DFT results

orthorhombic CoInAs in #31 | r²SCAN (remark: metallic, and in good metals electrons carry most of the heat) | K/G: 2.94 | P-wave velocity V$_P$: 4.41 km s⁻¹ | transverse elastic wave velocity v$_t$: 2.14 km s⁻¹ | Debye sound velocity v$_D$: 2.40 km s⁻¹ | Debye characteristic temperature: 268 K | theoretical minimum κ$_L$: 0.68 W m⁻¹ K⁻¹